{"formula": "BiLa2AsO6", "sg": "Cmc21", "xc": "DFT (r2SCAN)", "distance to the next valence band [eV]": 0.14}
{"formula": "silver indium sulfide (AgInS2)", "sg": "R-3m", "case": "antisite silver on the indium sublattice (AgIn)", "xc": "r²SCAN with HSE06 band edges", "remark": "further charges may be stable", "unpaired electrons (charge 0)": 0.00, "unpaired electrons (charge -1)": 1, "unpaired electrons (charge -2)": 0.00}
{"formula": "AgPd4S", "sg": "C2/c", "xc": "DFT (r2SCAN)", "absorption of a small sphere in water (400 to 700 nm) [μm²/μm³]": 17, "absorption of a small sphere in water (700 to 1350 nm) [μm²/μm³]": 6.0}
{"formula": "Ga7Au2Y3", "sg": "Cmmm", "xc": "DFT (r2SCAN)", "electrons per atom (filled shells, Ga 4p)": 2.2, "band centre from the Fermi level (filled shells, Ga 4p) [eV]": -3.29}
{"formula": "antimony (Sb)", "sg": "Pm-3m", "xc": "r²SCAN+rVV10", "remark": "has imaginary modes", "most imaginary phonon frequency [cm-1]": -120, "highest phonon frequency [cm-1]": 156}
{"formula": "EuIrSi3", "sg": "I4mm", "xc": "DFT (r2SCAN)", "mean Bader charge (Eu) [e]": 1.39, "mean Bader charge (Ir) [e]": -2.35, "mean Bader charge (Si) [e]": 0.32}
{"formula": "tetragonal MnCuAs", "sg": "P4/nmm", "case": "(100) surface, ending in MnCuAs over MnCuAs", "xc": "DFT (r2SCAN)", "work function [eV]": 4.2}
{"formula": "SiNO glass (atomic ratio Si:N:O = 40:40:20)", "case": "arsenic substituting for oxygen (AsO), mean of the individual site values", "xc": "DFT (r2SCAN)", "remark": "the same calculation in HSE06 failed its lab check in oxides; a learned potential made the glass", "transition level above valence band (+1/0) [eV]": 0.75, "transition level above valence band (0/-1) [eV]": 1.56, "transition level above valence band (+1/-1) [eV]": 1.16}
{"formula": "InV(BF4)F2", "sg": "P1", "xc": "r²SCAN+U+rVV10", "magnetisation [T]": 0.25}
{"formula": "Cu2Te", "sg": "C2/m", "case": "neutral Cu vacancy (9-fold site), 24-atom cell", "xc": "rVV10", "density of states within about 0.4 eV of the Fermi level [states/eV per atom]": 0.290}
{"formula": "CuTi2ZrN", "sg": "P4/mmm", "xc": "DFT (r2SCAN)", "plasma frequency [eV]": 2.97, "rms Fermi velocity [×10⁵ m/s]": 3.21, "resistivity times mean free path [×10⁻¹⁶ Ω m²]": 18.9, "lowest plasma frequency [eV]": 2.89, "highest plasma frequency [eV]": 3.01, "resistivity times mean free path along best axis [×10⁻¹⁶ Ω m²]": 17.7}
{"formula": "TiZrN2", "sg": "I41/amd", "xc": "DFT (r2SCAN)", "width of hyperbolic range [eV]": 0.00, "mean interband ε2 from 800 to 2500 nm": 3.3}
{"formula": "Hg3MgS2Te2", "sg": "Pm", "case": "+1.6% (001) biaxial strain, out-of-plane dimension fixed", "xc": "DFT (r2SCAN)", "lowest optical phonon at the zone centre (negative if imaginary) [cm⁻¹]": 10.01}
{"formula": "MgPb2GeSe4", "sg": "Pmm2", "xc": "hybrid DFT (HSE06)", "computed band gap [eV]": 0.7}
{"formula": "SnMgP2O8", "sg": "C2/m", "case": "-1.5% (100) biaxial strain, out-of-plane dimension fixed", "xc": "DFT (r2SCAN)", "lowest optical phonon at the zone centre (negative if imaginary) [cm⁻¹]": 160.7, "mean electronic relative permittivity": 2.899, "long-wavelength refractive index (mean over directions)": 1.703}
{"formula": "NdSe(100) (Fm-3m) with an YZn(111) (Pm-3m) overlayer", "xc": "r²SCAN+rVV10", "work of separation [J/m²]": 1.46, "shortest distance across [Å]": 2.62, "contact potential [eV]": 1.22}